With HSE, we obtain for AlGa2InS6 in C2/c, monoclinic a calculated smallest direct gap of 2.278 eV.

Calculations on ScMgNO in P4/mmm, tetragonal with DD-RSH-CAM yield a calculated smallest direct gap of 2.353 eV.

With HSE06+D3, we obtain for C5H5FIN in P21/m, monoclinic (at 4.5 GPa) a calculated smallest direct gap of 2.780 eV.

Calculations on rhombohedral Bi2Te3 in R-3m (+1.6% uniaxial strain along [0001]) with r2SCAN+D3(BJ) yield a calculated smallest direct gap of 0.806 eV. Experiment gives unstrained Bi2Te3 (R-3m) a smallest direct gap of 0.18 eV.